1. MgTi4N5 [Immm]: r²SCAN bulk elastic modulus 269 GPa
2. Y2Cu3Ga2 [C2/m]: r²SCAN bulk elastic modulus 91 GPa
3. CrRh2 [P-62m]: GGA-PBEsol bulk elastic modulus 291 GPa
4. cobalt phosphoselenide [P21/c]: r²SCAN bulk elastic modulus 139 GPa